Computed values

## NaBeCl3 (space group P-1)
r²SCAN with spin–orbit coupling results
energy separation of the spin-split valence bands: 0.00 meV
spin-splitting coefficient α_VB: 0.00 eV Å
conduction-band spin splitting: 0.00 meV
conduction-band spin-splitting constant α: 0.00 eV Å